First-principles data

Calculations on Cu5Sb (C2/m, no. 12) with r2SCAN yield a cell volume V of 160.2 Å³ and a number of atoms in the cell of 12.
With r2SCAN, we obtain for Ba2HfSnO6 (I4/mmm) a cell volume (Z = 4) of 572.8 Å³ and a volume per atom of 14.32 Å³.
Calculations on CsLi2BiBr6 (R-3, no. 148) with SevenNet-0 (machine-learned potential) yield a unit-cell volume (hexagonal axes, Z = 3) of 1155 Å³.
With PBEsol, we obtain for Mg4Pb4TeS3Se4 (P1, no. 1) a volume of the conventional unit cell of 382.5 Å³ and a number of formula units Z of 1.